Within HSE06, CrTiIrO6 (P4_2nm, no. 102) is found to have a max abs(m) in Cr atomic spheres of 2.34 μ_B, a max abs(m) in Ir atomic spheres of 0.80 μ_B and a max abs(m) in O atomic spheres of 0.12 μ_B.
Within HSE06, Ag3Fe2Br8 (C2/m) is found to have a max abs(m) in Fe atomic spheres of 3.94 μ_B and a max abs(m) in Br atomic spheres of 0.13 μ_B.
Within HSE06, Mn4SiO4(TeO3)Br2 (P2_1/m, no. 11) is found to have a max abs(m) in Mn atomic spheres of 4.25 μ_B.
Li4CrPaO6 (C2) was studied in HSE06, where its max abs(m) in Cr atomic spheres equals 2.44 μ_B.